Simulation summary

crystal, space group, method, shear modulus [GPa], Young's modulus [GPa], Poisson ratio, density [g/cm³], hydrostatic bulk modulus [GPa], universal anisotropy index
Y6AsTe3S2, "C2/m, No. 12", r2SCAN+rVV10, 46.6, 117, 0.25, 5.75, 78.4, 1.2
Ca2RhIrN2, "Pmmm, No. 47", r2SCAN meta-GGA, 54.3, 140, 0.29, 6.85, 74.2, 4.5